Task: estimate the r2SCAN result for ZnAu$_{3}$Sr (I4mm, no. 107).
Answer: worst-axis ρ$_{0λ}$ 20.5 ×10⁻¹⁶ Ω m²

Task: estimate the r2SCAN result for BiNi$_{2}$Ca$_{6}$ (Immm, no. 71).
Answer: worst-axis ρ$_{0λ}$ 54.7 ×10⁻¹⁶ Ω m²

Task: estimate the r2SCAN result for Zn$_{3}$AuCu (P2$_{1}$/m, no. 11).
Answer: worst-axis ρ$_{0λ}$ 12.4 ×10⁻¹⁶ Ω m²

Q: What does r2SCAN give for Mg2Pt5CuB2 (P4/mbm)?
A: The worst-axis ρ$_{0λ}$ is 46.9 ×10⁻¹⁶ Ω m².

Q: What does r2SCAN+rVV10 give for PtRhAc$_{4}$Br$_{2}$ (P2/m, no. 10)?
A: The worst-axis ρ$_{0λ}$ is 198 ×10⁻¹⁶ Ω m².

Task: estimate the r2SCAN result for Ga$_{2}$ZnCuLi$_{4}$ (P$\bar{4}$m2, no. 115).
Answer: worst-axis ρ$_{0λ}$ 10.8 ×10⁻¹⁶ Ω m²

Q: What does r2SCAN give for AgCuRh$_{2}$Sc$_{4}$ (R$\bar{3}$m, no. 166)?
A: The worst-axis ρ$_{0λ}$ is 10.2 ×10⁻¹⁶ Ω m².

Task: estimate the r2SCAN result for CrTi$_{4}$C$_{5}$ (R$\bar{3}$m, no. 166).
Answer: worst-axis ρ$_{0λ}$ 34.1 ×10⁻¹⁶ Ω m²

Q: What does r2SCAN give for Pd$_{2}$RhSc$_{8}$ (C2/m, no. 12)?
A: The worst-axis ρ$_{0λ}$ is 41.0 ×10⁻¹⁶ Ω m².

Q: What does r2SCAN give for NbZrSi (I4/mmm, no. 139)?
A: The worst-axis ρ$_{0λ}$ is 20.5 ×10⁻¹⁶ Ω m².

Q: What does r2SCAN give for Zr3Ru5B2 (P4/mbm)?
A: The worst-axis ρ$_{0λ}$ is 18.0 ×10⁻¹⁶ Ω m².

Q: What does r2SCAN+rVV10 give for TiSnS2 (P3m1)?
A: The worst-axis ρ$_{0λ}$ is 23.7 ×10⁻¹⁶ Ω m².